thallium cerium iodide TlCeI₄ (C2/m) by r2SCAN+rVV10 -> electron mass within layers 16 m_e, electron density of states mass 17 m_e, effective density of conduction states at 300 K 1.8e+21 per cm³, distance to the next conduction band of its spin 0.01 eV, distance to the conduction bottom of the other spin 0.81 eV, hole density of states mass 20 m_e
ordered In₁.₅Al₀.₅O₃ (P6̄m2), +1.6% uniaxial strain along [11-20] by HSE06 -> theoretical smallest direct gap 3.219 eV, energy relative to the unstrained cell 1.470 meV/atom, uniaxial stress, positive in tension 2.480 GPa